Computed values

formula  symmetry  theory  result
Hf4Co4Ge7  I4/mmm  r2SCAN  E_hull 16 meV atom⁻¹; cohesive energy per atom 5.26 eV/atom; electronic DOS g(EF) 0.46 per eV per atom; bare linear specific-heat coefficient γb 16.2 mJ/(mol K²); calculated density 10.94 g/cm3; heat of formation with spin-orbit effects included -0.488 eV/atom
V3Ir4Al8  Pm-3m, cubic  r2SCAN  E_hull 0.0 meV atom⁻¹; cohesive energy per atom 5.54 eV/atom; electronic DOS g(EF) 0.52 per eV per atom; bare linear specific-heat coefficient γb 18.6 mJ/(mol K²); calculated density 8.69 g/cm3; heat of formation with spin-orbit effects included -0.787 eV/atom
Cs3In2PuBr9  C2/m, monoclinic  r2SCAN+U  E_hull 52 meV atom⁻¹; electronic DOS g(EF) 0.19 per eV per atom; bare linear specific-heat coefficient γb 6.8 mJ/(mol K²); calculated density 4.40 g/cm3; Fermi-level density of states g(EF) in the presence of SOC 0.19 per eV per atom
YRh2Zn  P4/mmm  r2SCAN  E_hull 14 meV atom⁻¹; cohesive energy per atom 4.79 eV/atom; electronic DOS g(EF) 0.38 per eV per atom; bare linear specific-heat coefficient γb 3.60 mJ/(mol K²); calculated density 9.19 g/cm3
LaRh2Sn  R-3m, rhombohedral  r2SCAN  E_hull 49 meV atom⁻¹; cohesive energy per atom 5.27 eV/atom; electronic DOS g(EF) 0.48 per eV per atom; bare linear specific-heat coefficient γb 4.52 mJ/(mol K²); calculated density 8.91 g/cm3; heat of formation with spin-orbit effects included -0.748 eV/atom
LaYZn2Ga2  P-3m1  r2SCAN  E_hull 7 meV atom⁻¹; cohesive energy per atom 3.42 eV/atom; electronic DOS g(EF) 0.45 per eV per atom; bare linear specific-heat coefficient γb 6.30 mJ/(mol K²); calculated density 6.36 g/cm3
YRu2Ga3  Cmcm, orthorhombic  r2SCAN  E_hull 43 meV atom⁻¹; cohesive energy per atom 4.73 eV/atom; electronic DOS g(EF) 0.53 per eV per atom; bare linear specific-heat coefficient γb 7.56 mJ/(mol K²); calculated density 8.01 g/cm3
L12 MnPd3  Pm-3m, cubic  r2SCAN  E_hull 0.0 meV atom⁻¹; cohesive energy per atom 4.24 eV/atom; electronic DOS g(EF) 0.79 per eV per atom; bare linear specific-heat coefficient γb 7.44 mJ/(mol K²); calculated density 10.46 g/cm3